Calculated properties

When Al3Zr2Sc3 (Immm) is calculated with r²SCAN, the unscreened plasma energy of free electrons is 3.19 eV, the least unscreened plasma energy over polarisations is 2.82 eV, the lowest plasmon is 14.80 eV, the plasmonic quality −ε1/ε2 at 633 nm is 0.11, the sunlight absorbed by an opaque piece is 42 % and the daylight through a 10 nm film is 23 %.